1T-hafnium(IV) selenide | r²SCAN+D3(BJ) | volume per atom: 25.2 Å³ per atom
B0.933Ga0.067P in P63mc, random alloy | DFT (r2SCAN) | energy of mixing: 58.9 meV/atom | interaction parameter Ω: 1.893 eV per shared site | density ρ: 3.12 g/cm3 | deviation from Vegard's law, (V − V_Vegard)/V_Vegard: 0.1 %
Sc6NiGe2 in P-62m | DFT (r2SCAN) | volume per atom: 20.1 Å³ per atom
Pb3Cd2S3Te2 in No. 160 | DFT (PBEsol) | calculated VBM–CBM gap: 0.47 eV